Formula & Space group & Functional & κ-weighted median phonon MFP (r2SCAN, BTE, 300 K) [nm] & 4ph scattering rate Γ$_{4ph}$ normalised by the total rate for heat-carrying modes at room temperature (BTE with r2SCAN force constants) [%] \\
\hline
Ge3Te4 & R-3m & r²SCAN+rVV10 & 10.6 & 10.0 \\